Computed values

- MnFeCoPd3Ni6 [Pm]: r2SCAN (remark: another spin order may be lower) total magnetic moment per formula unit 14.42 μB
- Hf2IrB2 [P4/mbm, #127]: r2SCAN total magnetic moment per formula unit 0.00 μB
- Mn2Fe3Co2Pt [C2/m, #12]: PBEsol (remark: another spin order may be lower) total magnetic moment per formula unit 17.60 μB
- DyPtAuIn [P4_2/mmc, #131]: PBE (remark: 4f moments left out) total magnetic moment per formula unit 0.00 μB
- Tb2Ni2O7 [Fd-3m]: r2SCAN+U (remark: 4f moments left out) total magnetic moment per formula unit 0.00 μB
- Mn2FeGe [F-43m, #216]: optB86b-vdW (remark: doubtful; other calculations of this phase find no net moment) total magnetic moment per formula unit 2.03 μB
- VMnP2 [Pmc2_1, #26]: r2SCAN total magnetic moment per formula unit 0.00 μB
- Hf4Rh3B3 [Pm-3m, #221]: r2SCAN total magnetic moment per formula unit 0.00 μB
- MoCo2Ni [I-4m2, #119]: HSE12s (remark: another spin order may be lower) total magnetic moment per formula unit 3.63 μB
- Tl3MoO3F3 [R3, #146]: r2SCAN total magnetic moment per formula unit 0.00 μB
- InNbO4 [P2/c, #13]: HSE06 total magnetic moment per formula unit 0.00 μB
- Na4ZnP2 [R-3m, #166]: r2SCAN+rVV10 total magnetic moment per formula unit 0.00 μB